AlVSrS4 (P4/nbm) was studied in hybrid DFT (HSE06) (remark: another spin order may be lower), where its magnetic moment equals 2.00 μB per formula unit.